{"compound": "Bi6 C20 In7 Pb6 Te1 Ti8 Tl1 Zr28(001) surface", "space_group": "Cm", "system": "slab: large", "method": "the study of adsorption in BEEF-vdW (on RPBE's structures)", "BEEF-vdW ensemble uncertainty in the H adsorption energy [eV]": 0.06, "BEEF-vdW ensemble standard deviation of the OH adsorption energy [eV]": 0.17, "σ_BEEF-vdW(ΔE_ads(H) − ΔE_ads(OH)) [eV]": 0.12}